DFT results

BaLa2ZnO5 in I4/mcm | DFT-PBE | magnetic moment per formula unit 0.00 μB